orthorhombic Li3CaF5 [Cmcm] by r²SCAN -> unit cell volume 360.0 Å³, number of formula units Z 4, volume per atom 10.00 Å³